formula & method & remark & result \\
\hline
Co(0001) bonded to ZnAl$_2$O$_4$(001) (spinel structure) & r2SCAN+rVV10 & this method failed a lab check: a work of adhesion's change between two substrates & interfacial cleavage energy 1.06 J/m²; effective work of adhesion min(W$_{sep}$, 2γ_metal) 1.06 J/m²; contact angle 126 deg \\
Rh(001) on N-ended Ta2N(11−21) (ε-Fe2N structure) & r2SCAN+rVV10 & this method failed its lab check & interfacial cleavage energy 3.69 J/m²; effective work of adhesion min(W$_{sep}$, 2γ_metal) 3.69 J/m²; contact angle 79 deg \\
film of Pm$\bar{3}$m LiTl(110) on P2$_1$2$_1$2$_1$ Ag$_2$GeO$_3$(001) & r2SCAN+rVV10 & this method failed a lab check: work of separation & work of separation (WoS) 2.07 J/m² \\
film of P$\bar{4}$m2 AlGaAs$_2$(100) [zincblende (110)] on P4/nmm LaCuOS(102) & r2SCAN+rVV10 & - & work of separation (WoS) 1.17 J/m²; shortest interatomic distance across the interface 1.80 Å; interfacial dipole 1.34 eV \\
film of Pnma LaScO$_3$(001) on Fd$\bar{3}$m Si(100), lattice match 2 & r2SCAN+rVV10 & - & work of separation (WoS) 1.37 J/m²; shortest interatomic distance across the interface 1.73 Å; interfacial dipole -2.36 eV \\
Ag(111) bonded to YB$_6$(111) (calcium hexaboride structure) & r2SCAN+rVV10 & - & interfacial cleavage energy 1.37 J/m²; effective work of adhesion min(W$_{sep}$, 2γ_metal) 1.37 J/m²; contact angle 84 deg; vertical distance across the interface 2.09 Å \\
AgMg(110) bonded to Ga$_2$O$_3$(11$\bar{2}$0) (corundum structure) & r2SCAN+rVV10 & this method failed its lab check & interfacial cleavage energy 1.69 J/m²; effective work of adhesion min(W$_{sep}$, 2γ_metal) 1.69 J/m²; contact angle 56 deg \\
film of P$\bar{4}$m2 Ga$_2$AsP(112) [zincblende (110)] on P$\bar{4}$m2 CdZnTe$_2$(100) [zincblende (110)] & r2SCAN+rVV10 & - & work of separation (WoS) 0.44 J/m²; shortest interatomic distance across the interface 2.50 Å; interfacial dipole 0.15 eV \\
film of I4$_1$/amd Sn(110) on R$\bar{3}$m Y$_2$C(0001) & r2SCAN+rVV10 & - & work of separation (WoS) 2.31 J/m²; shortest interatomic distance across the interface 3.06 Å; ΔΦ (Sn relative to Y$_2$C) 0.511 eV \\
film of Pnma PbCl$_2$(101) on R$\bar{3}$m RbYS$_2$(10$\bar{1}$4) & r2SCAN+rVV10 & - & work of separation (WoS) 0.560 J/m²; shortest interatomic distance across the interface 2.71 Å; interfacial dipole 1.08 eV \\
film of Fd$\bar{3}$m SrPd$_2$(111) on P6/mmm ZrB$_2$(0001) & r2SCAN+rVV10 & - & work of separation (WoS) 3.65 J/m²; shortest interatomic distance across the interface 2.35 Å; ΔΦ (SrPd$_2$ relative to ZrB$_2$) -3.24 eV \\
film of P6/mmm VB$_2$(10$\bar{1}$1) on Im$\bar{3}$m W(111) & r2SCAN+rVV10 & - & work of separation (WoS) 4.24 J/m²; shortest interatomic distance across the interface 2.05 Å; ΔΦ (VB$_2$ relative to W) 0.464 eV \\
Pnma LaFeO3(100) on Fd-3m Ge(110) & r2SCAN+rVV10 & - & work of separation (WoS) 1.47 J/m²; shortest interatomic distance across the interface 1.90 Å; interfacial dipole -1.14 eV \\
Im-3m Ra(111) on P21/m MoTe2(001) & r2SCAN+rVV10 & - & work of separation (WoS) 1.06 J/m²; shortest interatomic distance across the interface 3.33 Å; ΔΦ (Ra relative to MoTe$_2$) -2.49 eV \\
Pnma Co2Si(100) on P42/nmc Zn3P2(001) & r2SCAN+rVV10 & this method failed a lab check: work of separation & work of separation (WoS) 3.02 J/m² \\
film of P$\bar{6}$m2 LiPd(10$\bar{1}$1) on Pbcn Mo$_2$C(101) & r2SCAN+rVV10 & - & work of separation (WoS) 2.96 J/m²; shortest interatomic distance across the interface 2.10 Å; ΔΦ (LiPd relative to Mo$_2$C) -0.34 eV \\
Fm-3m Rh(110) on R-3c Ti2O3(01-12) & r2SCAN+rVV10 & - & work of separation (WoS) 2.93 J/m²; shortest interatomic distance across the interface 2.05 Å; ΔΦ (Rh relative to Ti$_2$O$_3$) 1.58 eV \\
film of Pnnm FeSe$_2$(101) on Fd$\bar{3}$m Ge(110) & r2SCAN+rVV10 & - & work of separation (WoS) 1.34 J/m²; shortest interatomic distance across the interface 2.39 Å \\
film of Fm$\bar{3}$m LiCl(100) on R$\bar{3}$m AgScO$_2$(01$\bar{1}$2) & r2SCAN+rVV10 & - & work of separation (WoS) 0.516 J/m²; shortest interatomic distance across the interface 1.89 Å; interfacial dipole 0.0305 eV \\
film of P6$_3$/mmc AlTi$_4$N$_3$(0001) on P6$_3$/mmc Mg(0001) & r2SCAN+rVV10 & - & work of separation (WoS) 2.68 J/m²; shortest interatomic distance across the interface 2.78 Å; ΔΦ (AlTi$_4$N$_3$ relative to Mg) 1.01 eV \\
film of R$\bar{3}$m Sr$_3$P$_2$O$_8$(0001) on P4$_2$/mnm CoF$_2$(101) & r2SCAN+rVV10 & - & work of separation (WoS) 0.51 J/m²; shortest interatomic distance across the interface 2.63 Å; interfacial dipole -0.37 eV \\
film of P6$_3$/mmc InSe(0001) on R$\bar{3}$ CrGeTe$_3$(0001) & r2SCAN+rVV10 & - & work of separation (WoS) 0.273 J/m²; shortest interatomic distance across the interface 3.83 Å; interfacial dipole 0.0652 eV \\
film of P$\bar{4}$m2 CdZnTe$_2$(100) [zincblende (110)] on F$\bar{4}$3m Li$_2$AgSb(100) & r2SCAN+rVV10 & - & work of separation (WoS) 0.65 J/m²; shortest interatomic distance across the interface 2.62 Å; interfacial dipole 1.72 eV \\
film of Pm$\bar{3}$m ScPt(110) on Pm$\bar{3}$m RbCaF$_3$(110), lattice match 4 & r2SCAN+rVV10 & this method failed a lab check: work of separation & work of separation (WoS) 1.12 J/m² \\
film of R3m Sb$_2$TeSe$_2$(0001) on Pnma BaCl$_2$(001) & r2SCAN+rVV10 & - & work of separation (WoS) 0.256 J/m²; shortest interatomic distance across the interface 3.41 Å; interfacial dipole -0.532 eV \\
film of Fm$\bar{3}$m Rh$_2$P(110) on Cmcm ScSi(010) & r2SCAN+rVV10 & - & work of separation (WoS) 3.40 J/m²; shortest interatomic distance across the interface 2.39 Å; ΔΦ (Rh$_2$P relative to ScSi) 2.23 eV \\
film of Cc Cu$_2$SnS$_3$(010) on Immm CsS(101) & r2SCAN+rVV10 & - & work of separation (WoS) 0.68 J/m²; shortest interatomic distance across the interface 2.49 Å; interfacial dipole 3.50 eV \\
Fm-3m NiSi2(111) on Fddd TiSi2(111) & r2SCAN+rVV10 & - & work of separation (WoS) 1.80 J/m²; shortest interatomic distance across the interface 2.20 Å; ΔΦ (NiSi$_2$ relative to TiSi$_2$) 0.0983 eV \\
film of Fm$\bar{3}$m Au(111) on Fm$\bar{3}$m NdSe(100) & r2SCAN+rVV10 & - & work of separation (WoS) 1.96 J/m²; shortest interatomic distance across the interface 2.87 Å; ΔΦ (Au relative to NdSe) 2.77 eV \\
Imma BaPbO3(001) on Pn-3m Cu2O(110) & r2SCAN+rVV10 & - & work of separation (WoS) 1.58 J/m²; shortest interatomic distance across the interface 1.83 Å \\
film of C2/c Y$_2$GeO$_5$(20$\bar{1}$) on F$\bar{4}$3m AlP(110) & r2SCAN+rVV10 & - & work of separation (WoS) 1.33 J/m²; shortest interatomic distance across the interface 1.70 Å; interfacial dipole -1.16 eV \\
film of Fm$\bar{3}$m Co(100) on P4$_1$2$_1$2 Ti$_5$Si$_4$(001) & r2SCAN+rVV10 & - & work of separation (WoS) 3.80 J/m²; shortest interatomic distance across the interface 2.26 Å; ΔΦ (Co relative to Ti$_5$Si$_4$) 0.27 eV \\